| compound | symmetry | functional | lowest Γ-point phonon frequency excluding acoustic modes (imaginary reported as negative) [cm⁻¹] |
|---|---|---|---|
| NaICl | P1, #1 | hybrid DFT (HSE06) | 19.41 |